DFT results

Compound; Symmetry; Method; Remark; Result
Zn7S4Se3; R3m; MACE-MPA-0 (machine-learned potential); -; unit-cell volume (hexagonal axes, 42 atoms) 911.1 Å³
Pd5BaSi2; Immm; r²SCAN; -; unit-cell volume (16 atoms) 289.0 Å³
zinc blende CdS; -; revM06; -; "cell volume 205.5 Å³; number of formula units Z 4"
Zn4Pb4Se7Te; P3m1; r²SCAN; -; "volume of the conventional unit cell 484.8 Å³; number of formula units Z 1"
Bi2Te3; R-3m; PBE+D3; -; unit-cell volume (hexagonal axes, 15 atoms) 515.1 Å³
WN; Cm; PBEsol; -; "unit cell volume (Z = 4) 86.02 Å³; volume per atom 10.75 Å³"
Ga2Mg; I4/mmm; r²SCAN+SOC; -; "volume of the conventional unit cell (6 atoms) 110.3 Å³; volume per atom 18.38 Å³"
SnO2; Imm2; HSE06; -; unit-cell volume (24 atoms) 297.8 Å³
Ga5Mn6; P63/mmc; r²SCAN; -; "unit-cell volume 324.5 Å³; number of atoms in the cell 22"
FeSeO4; Pmn21; SevenNet-l3i5 (machine-learned potential); not the ground state; "conventional cell volume 153.2 Å³; number of atoms in the cell 12"
SrHF3; P4/nmm; r²SCAN; -; "volume of the unit cell 136.7 Å³; number of formula units Z 2"
TiGaAcSrO6; P42/mmc; PBE0; -; cell volume V (Z = 2) 240.4 Å³
InTa4Se4S4; F-43m; PBEsol; -; "unit cell volume (Z = 4) 1118 Å³; volume per atom 21.50 Å³"
Ba3SrZr2Sn2O12; I4mm; rigid-ion Morse (force field); -; "unit cell volume 572.4 Å³; number of formula units Z 2; volume per atom 14.31 Å³"
InN; -; PBEsol; -; "cell volume V 61.99 Å³; number of formula units Z 2"
FeNiPt; Cmcm; r²SCAN; -; unit-cell volume (Z = 4) 153.8 Å³